Calculated properties

TiTaHf2N2 (Amm2) by PBEsol+DMFT -> maximum PM-phase persistent d-shell moment 0.070 μB, largest instantaneous d-shell moment m_inst 1.500 μB, quasiparticle mass enhancement 1.046
alpha-VO5S, start: r²SCAN by G0W0@r²SCAN -> fundamental gap from single-shot GW on top of r²SCAN 3.71 eV, spin-conserving Eg^dir (G0W0/r²SCAN) 3.80 eV, CBM exchange splitting ΔEex (G₀W₀/r²SCAN) 0.61 eV, VBM spin splitting from G0W0 with an r2SCAN starting point 2.24 eV